Within r²SCAN+D3(BJ), CdI2-type nickel(IV) oxide is found to have a cell volume (Z = 1) of 29.12 Å³ and a volume per atom of 9.708 Å³.